Simulation summary

compound, symmetry, system, method, remark, result
amorphous Si0.5Zr0.5O1.45N0.36 on GaN, -, -, r2SCAN with hybrid band edges, a learned potential made the glass, valence-band offset ΔEv (barrier for holes) 0.455 eV
TaFeZn, R-3m, -, DFT-r2SCAN, -, density of states at the Fermi level with spin-orbit coupling 0.50 per eV per atom; cohesive energy per atom with spin-orbit coupling (SOC) 4.64 eV/atom
monoclinic Br₅CdInSn, C2/c, -, r2SCAN+rVV10, -, "tin 5s band centre (filled states only, valence band top at zero) -4.96 eV; number of electrons in occupied 5p states per Sn atom 1.4; number of electrons in occupied 4p states per Br atom 5.5; bromine 4p band centre (filled states only, valence band top at zero) -2.39 eV"
monoclinic Bi₂MgO₄, C2/m, absolute temperature 300 K, DFT-r2SCAN, -, median heat-carrier speed in the most thermally conductive direction 2.2 km s⁻¹; κ-weighted median phonon lifetime for transport along the most conductive direction 4.7 ps